Simulation summary

Compound & Symmetry & Method & Result \\
\hline
Ag3Mn4O12Zr & Im-3, no. 204 & r2SCAN+U & unit cell volume (Z = 2) 412.4 Å³; volume per atom 10.31 Å³ \\
In4S3 & R-3m, no. 166 & optB86b-vdW & volume of the conventional unit cell (hexagonal axes) 502.0 Å³; number of atoms in the cell 21; volume per atom 23.90 Å³ \\